AgCuHgSiS4 in I-4, small electron polaron by DFT (r2SCAN) (remark: no self-trapped carrier was found) -> self-trapping energy 0.00 eV
PbGeO3–CaTiO3 heterointerface grown on CaTiO3(001) by a dielectric-dependent hybrid + spin-orbit coupling -> VBO (first layer − the second layer) 0.846 eV, computed E_g(first layer) 0.847 eV, computed E_g(second layer) 3.919 eV
Ge2SnSeTe2 in Immm by DFT (r2SCAN) (remark: doubtful: it includes the strain energy of another functional's geometry) -> formation energy per atom -0.11 eV per atom
Mg2GaCrN4 in Pmn21 by r2SCAN shifted to the HSE06 gap -> static refractive index n(0) 2.46, ε_∞ 6.04, refractive index at a wavelength of 589 nm 3.03, birefringence in the long-wavelength limit 0.061, birefringence Δn at 589 nm 0.161, energy at which direct absorption first reaches 1 per micrometre 2.16 eV
1T-PdSe2 by DFT (r2SCAN) -> formation energy per atom -0.31 eV per atom
Ca2LaAg2Al7 in R-3m by DFT (r2SCAN) -> abs(C_Q) for La 37.8 MHz, highest NQR transition frequency for La 8.09 MHz, silver electric field gradient (V_zz) -4.20 ×10²¹ V/m², quadrupole asymmetry parameter for silver 0.00
La2MgSnO6 in R-3, free holes by HSE06 + spin-orbit coupling -> thermoelectric power at 900 K and a carrier density of 1e+18 cm⁻³ 860 μV/K, thermoelectric power at 900 K and a carrier density of 1e+19 cm⁻³ 661 μV/K, thermoelectric power at 900 K and a carrier density of 1e+20 cm⁻³ 463 μV/K, thermoelectric power at 900 K and a carrier density of 1e+21 cm⁻³ 265 μV/K
CdSnBi2 in Fm-3m by hybrid DFT (HSE06) -> computed E_g (with SOC) 0.00 eV
Ra3GaN3 in P63/m by r2SCAN+rVV10 -> ε_2 at 0.5 eV excluding the intraband (Drude) term 0.75, ε_2 at 0.75 eV excluding the intraband (Drude) term 2.5, ε_2 at 1 eV excluding the intraband (Drude) term 2.8, ε_2 at 1.25 eV excluding the intraband (Drude) term 3.3, ε_2 at 1.5 eV excluding the intraband (Drude) term 4.3, ε_2 at 2 eV excluding the intraband (Drude) term 3.2
CaLaPtZn in Amm2 by DFT (r2SCAN) -> elastic modulus c11 88.6 GPa, elastic modulus c12 51.8 GPa, elastic modulus c13 50.5 GPa, elastic modulus c22 81.7 GPa, elastic modulus c23 39.9 GPa, elastic modulus c33 69.0 GPa
Zn(0001)/single-layer SnO by r2SCAN+rVV10 with HSE06 band edges (remark: this method failed a lab check: a barrier's change between two contacts, against spectra) -> n-type Schottky barrier 1.57 eV, p-type Schottky barrier 2.41 eV
(110)-oriented Zr2VN2 surface in C2/m, 8.2-Å-thick slab by PBEsol+DMFT -> largest paramagnetic-state d-shell local moment at long times 0.283 Bohr magnetons, max. d-shell μ_inst 1.794 Bohr magnetons, mass enhancement factor 1.152